DFT results

tetragonal CaAuAlSi₂ (I-4m2)
functional: LAK
unit cell volume: 188.1 Å³
number of formula units Z: 2